DFT results

InGaAsP (11$\bar{2}$0) [R3m], InGaAsP-terminated, with InGaAsP beneath, from the bulk band edges; r2SCAN+rVV10; conduction band minimum below the vacuum level: 4.53 eV
Cu$_2$V$_2$O$_7$ (010) [Fdd2], 10.2 Å slab; r2SCAN (remark: not the ground state); conduction band minimum below the vacuum level: 6.23 eV
KNaThF$_6$ (10$\bar{1}$0) [P$\bar{3}$], terminated by a half-occupied layer of Na, with F beneath, from the bulk band edges; r2SCAN; conduction band minimum below the vacuum level: 0.48 eV
Bi$_2$OSe$_2$ (001) [P4/nmm], Se-terminated, with Bi beneath, from the bulk band edges; HSE06; conduction band minimum below the vacuum level: 4.55 eV
BaGa$_2$O$_3$S (110) [Imm2], O-terminated, with O and BaGa$_2$ beneath, from the bulk band edges; HSE06; conduction band minimum below the vacuum level: 2.83 eV
PtSSe [P-3m1], sheet, 1 layer; rev-vdW-DF2 (remark: doubtful); conduction band minimum below the vacuum level: 4.97 eV
AgCu$_3$O$_2$ (0001) [R$\bar{3}$m], O-terminated, with AgCu$_3$ beneath, from the bulk band edges; HSE06; conduction band minimum below the vacuum level: 3.73 eV
ZnInGaTeSe3 [P1], (001) surface, ending in half a plane of Te over Se, from the bulk band edges; r2SCAN+rVV10; conduction band minimum below the vacuum level: 4.53 eV
Mg2C [Fm-3m], (111) surface, 12.5 Å film; SCAN; conduction band minimum below the vacuum level: 2.10 eV
Ca2Al2SiO7 [P21], (100) surface, ending in half a plane of Ca over Ca, from the bulk band edges; HSE06; conduction band minimum below the vacuum level: -1.66 eV
ilmenite-type MgGeO$_3$ (0001) [R$\bar{3}$], Mg-terminated, with 3 O beneath, from the bulk band edges; HSE06; conduction band minimum below the vacuum level: 0.74 eV
Sr2NBr [R-3m], (10-11) surface, ending in half a plane of Br over Sr, from the bulk band edges; HSE06; conduction band minimum below the vacuum level: 1.04 eV
orthorhombic TlNO$_3$ (100), O-terminated, with O and NO$_2$ beneath, from the bulk band edges; HSE06; conduction band minimum below the vacuum level: 3.02 eV
BiSF, sheet; WC (remark: doubtful); conduction band minimum below the vacuum level: 5.12 eV
Ag$_3$F$_8$ (010) [P2$_1$/c], F-terminated, with Ag and F beneath, from the bulk band edges; r2SCAN; conduction band minimum below the vacuum level: 8.78 eV
Cr2P5O16 [P2/c], (100) surface, ending in half a plane of O over half a plane of O and O, from the bulk band edges; HSE06; conduction band minimum below the vacuum level: 8.56 eV
SrY$_2$O$_4$ (001) [Cmcm], O-terminated, with Y beneath, from the bulk band edges; HSE06; conduction band minimum below the vacuum level: 1.45 eV
Sb$_2$SeS$_2$ (100) [Pnma], S-terminated, with SbS beneath, from the bulk band edges; HSE06; conduction band minimum below the vacuum level: 4.39 eV
SmCuO$_2$ (01$\bar{1}$5) [R$\bar{3}$m], terminated by a half-occupied layer of SmO$_2$, with Cu beneath, from the bulk band edges; r2SCAN (remark: 4f levels left out); conduction band minimum below the vacuum level: 2.41 eV
Rb$_4$OBr$_2$ (100) [I4/mmm], 8.1 Å slab; HSE06; conduction band minimum below the vacuum level: 1.49 eV
chalcopyrite CuAlS2 [I-42d], (102) surface, ending in CuAlS2 over CuAlS2, from the bulk band edges; r2SCAN; conduction band minimum below the vacuum level: 3.35 eV
Rb$_3$AsO$_4$ (010) [Pnma], Rb-terminated, with O beneath, from the bulk band edges; HSE06; conduction band minimum below the vacuum level: -0.13 eV
In$_3$AlP$_4$ (110) [P$\bar{4}$3m], P-terminated, with 2 In beneath, from the bulk band edges; r2SCAN; conduction band minimum below the vacuum level: 3.83 eV
C$_{13}$H$_{14}$Cl$_2$N$_2$Zn (10$\bar{1}$) [P2$_1$/m], terminated by 2 H, with 2 H (out of C$_3$H$_4$Cl), Cl, 2 C, C$_3$H$_2$Cl (out of C$_3$H$_4$Cl), ZnC$_2$H$_2$, C$_2$H, H, 2 C and C$_2$N$_2$H$_4$ beneath, from the bulk band edges; HSE06; conduction band minimum below the vacuum level: 2.82 eV
thenardite (Na$_2$SO$_4$), (010) surface, terminated by 2 O, with Na beneath, from the bulk band edges; HSE06; conduction band minimum below the vacuum level: 1.26 eV
CrSeBr, free-standing 2D crystal; PBEsol; conduction band minimum below the vacuum level: 5.45 eV
Na2Se2 [P63/mmc], (10-10) surface, ending in Na (out of NaSe2) over 2 Se (out of NaSe2) and 2 Na, from the bulk band edges; HSE06; conduction band minimum below the vacuum level: 2.34 eV
cristobalite-type BAsO$_4$ (100), O-terminated, with O beneath, from the bulk band edges; r2SCAN; conduction band minimum below the vacuum level: 4.82 eV
Ba$_2$Ga$_2$SiO$_7$ (100) [P2$_1$], terminated by a half-occupied layer of Ba, with O beneath, from the bulk band edges; r2SCAN; conduction band minimum below the vacuum level: -1.10 eV
Ba$_3$Sb$_4$O (001) [P2$_1$/c], Ba-terminated, with Ba and Sb beneath, from the bulk band edges; HSE06; conduction band minimum below the vacuum level: 1.95 eV
MgHgS$_2$ (10$\bar{1}$) [Cm], MgHgS$_2$-terminated, with MgHgS beneath, from the bulk band edges; r2SCAN; conduction band minimum below the vacuum level: 4.77 eV
Ag$_2$AlF$_5$ (010) [Immm], 14.0 Å slab; SOGGA; conduction band minimum below the vacuum level: 5.58 eV